Al2PAs in F-43m / GFN1-xTB (tight binding) / volume of the unit cell 1372 Å³ / number of formula units Z 16